First-principles data

With r2SCAN meta-GGA, we obtain for GaPt6Ba2Si in R-3m a mean Bader charge (Ba) of 1.38 e, a mean Bader charge (Pt) of -0.80 e, a mean Bader charge (Ga) of 0.63 e and a mean Bader charge (Si) of 1.42 e.
Calculations on Ca2AlF8 in C2/m with r2SCAN meta-GGA yield a mean Bader charge (Ca) of 1.71 e, a mean Bader charge (Al) of 2.64 e and a mean Bader charge (F) of -0.76 e.
With r2SCAN meta-GGA, we obtain for PdBiSe in P3m1 a mean Bader charge (Bi) of 0.72 e, a mean Bader charge (Pd) of -0.21 e and a mean Bader charge (Se) of -0.51 e.
With r2SCAN meta-GGA, we obtain for ZrSc3C2S2 in P3m1 a mean Bader charge (Sc) of 1.75 e, a mean Bader charge (Zr) of 1.93 e, a mean Bader charge (C) of -2.18 e and a mean Bader charge (S) of -1.40 e.